First-principles data

TlNiF₆ (thallium nickel fluoride) (No. 148) was studied in r2SCAN+rVV10 (remark: other calculations of this phase find no net moment), where its magnetic moment per formula unit equals 1.00 μB.
Within r2SCAN+rVV10, Pb₂SICl (No. 62) is found to have a magnetic moment of 0.00 μB/formula unit.
Within r2SCAN meta-GGA, Ru₃Ir₃Pt₂P₄ (ruthenium iridium platinum phosphide) (No. 215) is found to have a M_tot of 0.00 μB per formula unit.
Sn₃SbSe₆ (No. 11) was studied in r2SCAN+rVV10, where its magnetic moment equals 0.00 μB per formula unit.
AcIrP (actinium iridium phosphide) (No. 198) was studied in r2SCAN meta-GGA, where its total magnetic moment per formula unit equals 0.00 μB.
Within DFT-LDA, MnPdSeS₃ (No. 8) (remark: another spin order may be lower) is found to have a net moment per formula unit of 2.48 μB.
Mg₂TiO₃ (magnesium titanium oxide) (No. 194) was studied in r2SCAN meta-GGA, where its total magnetic moment equals 0.00 μB per formula unit.
LiRu₂Sn intermetallic (No. 225) was studied in r2SCAN meta-GGA, where its total magnetic moment equals 1.46 μB per formula unit.
NaBeVSe₃ (sodium beryllium vanadium selenide) (No. 63) was studied in r2SCAN meta-GGA, where its total spin moment equals 2.00 μB/formula unit.
garnet-type Na₃Sc₂V₃O₁₂ was studied in r2SCAN+U, where its magnetic moment per formula unit equals 0.00 μB.
bismuth(III) sulfate (No. 15) was studied in HSE06 hybrid DFT, where its net magnetic moment equals 0.00 μB/formula unit.
Within r2SCAN meta-GGA, Sc₆Ni₂Al intermetallic (No. 71) is found to have a net moment of 0.00 μB/formula unit.
ditellurium pentoxide (No. 15) was studied in r2SCAN+rVV10, where its total magnetization per formula unit equals 0.00 μ_B.
NiCr₂S₄ (nickel chromium sulfide) (No. 12) was studied in r2SCAN meta-GGA, where its total magnetic moment equals 0.00 μB/formula unit.
Within r2SCAN meta-GGA, Fe₅Ni intermetallic (No. 65) is found to have a total magnetic moment per formula unit of 14.62 μB.
Within optB86b-vdW, Ca₃PbS₄ (calcium lead sulfide) (No. 47) is found to have a magnetic moment of 0.00 μB per formula unit.
Within r2SCAN meta-GGA, CoOs2As4P2 (P-1) is found to have a total spin moment per formula unit of 0.00 μB.
Within r2SCAN meta-GGA, Cs3Sb3O8 (P-3m1) is found to have a total spin moment of 0.00 μB per formula unit.
CaLaTiNbO₆ (No. 9) was studied in r2SCAN meta-GGA, where its net moment equals 0.00 μB/formula unit.
Within rSCAN, Nb4TiC2N3 (P-6m2) is found to have a magnetic moment of 0.21 μB per formula unit.
Mg₄AgIn₇ intermetallic (No. 12) was studied in r2SCAN+rVV10, where its total magnetic moment equals 0.00 μB/formula unit.
Ca₂PtO₄ (calcium platinum oxide) (No. 61) was studied in r2SCAN meta-GGA, where its total magnetization per formula unit equals 0.00 μ_B.
Within r2SCAN meta-GGA, BaCu₁₁ intermetallic (No. 141) is found to have a magnetic moment of 0.00 μB/formula unit.
MnRhP (P-62m) was studied in DFT (PBEsol) (remark: other calculations of this phase find no net moment), where its total magnetic moment equals 3.06 μB per formula unit.
Within r2SCAN meta-GGA, Rh₃In₃Ge₄ (rhodium indium germanide) (No. 229) is found to have a total magnetization per formula unit of 0.00 μ_B.
Ni3Mo5N8 (P63/mmc) was studied in r2SCAN meta-GGA, where its magnetic moment equals 0.00 μB/formula unit.
Within r2SCAN+U, barium pentatitanate (No. 14) is found to have a magnetic moment per formula unit of 0.00 μB.
Within OFR2, LaCo₂Sn₂B (lanthanum cobalt tin boride) (No. 123) (remark: another spin order may be lower) is found to have a total magnetic moment of 2.11 μB per formula unit.
lithium zinc phosphide (No. 129) was studied in r2SCAN meta-GGA, where its magnetic moment equals 0.00 μB per formula unit.
GdPtSi (I41md) was studied in HISS (remark: other calculations of this phase find no net moment), where its magnetic moment equals 7.33 μB per formula unit.
ZnCr₂TeSe₃ (No. 44) was studied in r2SCAN meta-GGA, where its net magnetic moment equals 0.00 μB per formula unit.
Within r2SCAN meta-GGA, MnSn intermetallic (No. 129) is found to have a total magnetic moment of 3.6 μB/formula unit.